Task: estimate the r2SCAN result for Li20Ni6N9 in P-62m, no. 189.
Answer: density 2.67 g cm⁻³, decomposition energy ΔE_d (compound minus competing phases) 11 meV per atom, energy of cohesion 3.35 eV atom⁻¹ and total DOS at the Fermi energy 0.19 per eV per atom

Q: What does r2SCAN give for Pd6Ag3Sb in P2_1/m, no. 11?
A: The N(E_F) including spin-orbit coupling is 0.32 per eV per atom.

Q: What does r2SCAN+rVV10 with HSE06 band edges give for the Cu_{Mo} defect in 2H-MoS2?
A: The ZPL for capture of a valence-band hole (initial charge state -2) is 1.04 eV, the relaxation energy for hole capture in charge state -2 is 0.05 eV, the PL peak position for radiative hole capture by the -2 charge state is 1.00 eV and the photoluminescence linewidth at room temperature for recombination of a valence-band hole with the defect in charge state -2 is 0.12 eV.

Q: What does r2SCAN+rVV10 with HSE06 band edges give for the Li_{Zn} defect in Ag2ZnSiTe4 in I-4, no. 82?
A: The acceptor ionization energy (1-/0) is 0.04 eV and the transition level ε(1-/0) measured down from the CBM is 1.51 eV.

Q: What does r2SCAN+rVV10 give for AgZn2Cl5 in Cmcm?
A: The energy above the ground-state hull is 70 meV per atom, the energy of cohesion is 2.80 eV atom⁻¹ and the density is 3.36 g cm⁻³.

Q: What does r2SCAN give for Ni2AuGe4 in R-3m, no. 166?
A: The hyperbolic bandwidth is 0.00 eV and the mean imaginary dielectric constant ε₂ due to interband transitions at wavelengths of 800 to 2500 nm is 36.

Q: What does HSEsol give for ScP in F-43m, no. 216?
A: The calculated E_gap is 2.33 eV.
Experimentally, ScP (Fm-3m) has a band gap of 1.1 eV.

Q: What does r2SCAN+rVV10 give for LaHgTc2O8 in P-3m1?
A: The magnetization M is 0.08 μ_B/atom.

Task: estimate the r2SCAN result for Ba3SrMg2Si4O14 in Cm (remark: signs depend on the cell's orientation).
Answer: Pockels coefficient r13 -0.14 pm/V, Pockels coefficient r53 -0.04 pm/V, Pockels coefficient r31 0.03 pm/V and Pockels coefficient r33 0.02 pm/V

Task: estimate the r2SCAN + SOC result for p-type transport in CaHfO3 in R-3c, no. 167.
Answer: Seebeck coefficient at room temperature and a carrier concentration of 1e+18 cm⁻³ 484 μV K⁻¹, Seebeck coefficient at room temperature and a carrier concentration of 1e+19 cm⁻³ 292 μV K⁻¹, Seebeck coefficient at room temperature and a carrier concentration of 1e+20 cm⁻³ 140 μV K⁻¹ and Seebeck coefficient at room temperature and a carrier concentration of 1e+21 cm⁻³ 111 μV K⁻¹

Q: What does PBEsol give for MgSiO3 in C2/m (+0.8% biaxial strain in the (001) plane)?
A: The lowest zone-centre optic mode frequency (negative when imaginary) is 147.6 cm^-1, the mean κ_lat (T = 300 K) is 23.49 W/m·K and the κ_l,avg (300 K, no isotope scattering) is 23.90 W/m·K.
Experiment gives unstrained MgSiO3 (enstatite, Pbca) a thermal conductivity of 4.47 W/(m K) (293 K).

Task: estimate the r2SCAN result for Ti5NbIn4 in P4/mmm, no. 123.
Answer: unscreened intraband plasma energy 2.62 eV, smallest eigenvalue of the unscreened plasma frequency tensor 0.87 eV, energy of the lowest plasmon mode 14.28 eV, solar absorptance α_s (opaque) 45 %, T_lum (film thickness 10 nm) 23 % and hyperbolic bandwidth 0.00 eV

Q: What does PBEsol give for Li2ScO2F in P-3m1, no. 164?
A: The ΔH_f is -3.02 eV atom⁻¹.

Q: What does r2SCAN+rVV10 give for K3La3PaS8 in R-3m, no. 166?
A: The VB1–VB2 splitting in the spin channel of the VBM is 2.39 eV and the separation of the valence-band edges of the two spin channels is 2.42 eV.

Q: What does v2-sregTM give for CdOsF6 in R-3, no. 148?
A: The magnetization M is 0.25 μ_B/atom.

Task: estimate the r2SCAN+rVV10 shifted to the HSE06 gap result for BaSb2Te4 in Fdd2, no. 43.
Answer: calculated absorption threshold measured from the band-gap energy 0.22 eV, direct-transition absorption onset at α = 10 × 10⁴ cm⁻¹ 1.85 eV, optical absorption coefficient for vertical transitions at a wavelength of 589 nm 20 per μm and ideal solar cell efficiency for a 0.5 μm thick absorber with direct absorption only 25.4 %

Q: What does r2SCAN give for Sc4AgAl3 in P4/mmm, no. 123?
A: The plasma frequency ω_p is 3.07 eV, the rms band velocity at the Fermi level is 3.05 ×10⁵ m/s, the λ × ρ_0 is 19.0 ×10⁻¹⁶ Ω m², the ħω_p,min is 2.60 eV, the ħω_p (max) is 3.29 eV and the product of bulk resistivity and mean free path (ρ_0λ) along the optimal axis is 16.1 ×10⁻¹⁶ Ω m².

Q: What does r2SCAN give for LaMgZn2 in P63/mmc?
A: The hyperbolic bandwidth is 0.00 eV and the mean imaginary dielectric constant ε₂ due to interband transitions at wavelengths of 800 to 2500 nm is 32.

Q: What does r2SCAN give for Na2CrO2 in P-3m1, no. 164 (wavelength: 633, thickness: 10)?
A: The lowest plasma energy E_p over electric-field directions is 0.04 eV, the ratio of the second-largest to the largest principal plasma energy is 0.99, the optical transmission window width above the lowest-energy plasmon is 1.00 eV, the R(633 nm) is 51 %, the −Re(ε)/Im(ε) at a wavelength of 633 nm is 0.09 and the CIELAB lightness is 60.

Task: estimate the r2SCAN+rVV10 result for bcc Mo (110) grown on stannite Ag2ZnSnS4 (103).
Answer: minimum interfacial distance 2.41 angstrom and dipole-induced potential shift at the interface -1.02 eV

Q: What does r2SCAN give for B2 YAu in Pm-3m, no. 221?
A: The Y 4d partial density of states at the Fermi level per eV per Y atom is 0.63 and the Au 5d partial density of states at the Fermi level per eV per Au atom is 0.076.

Q: What does r2SCAN+rVV10 give for PtUSe4 in P2/m, no. 10?
A: The plasma frequency ω_p is 1.95 eV, the rms band velocity at the Fermi level is 2.99 ×10⁵ m/s, the λ × ρ_0 is 41.9 ×10⁻¹⁶ Ω m², the ħω_p,min is 1.03 eV, the ħω_p (max) is 2.44 eV and the product of bulk resistivity and mean free path (ρ_0λ) along the optimal axis is 28.8 ×10⁻¹⁶ Ω m².

Task: estimate the r2SCAN+rVV10 result for Ba3Sc2Bi4 in C2/m, no. 12.
Answer: scandium electric field gradient (V_zz) -2.50 ×10²¹ V/m², asymmetry parameter of the electric field gradient at Sc 0.21, Sc quadrupolar coupling constant C_Q (absolute value) 13.3 MHz and max. NQR freq. (Sc) 2.84 MHz

Q: What does r2SCAN give for Y(SeO3)Br in Pnma, no. 62?
A: The average QTAIM charge of Y is 2.28 e, the average QTAIM charge of Se is 2.13 e, the average QTAIM charge of Br is -0.74 e and the average QTAIM charge of O is -1.22 e.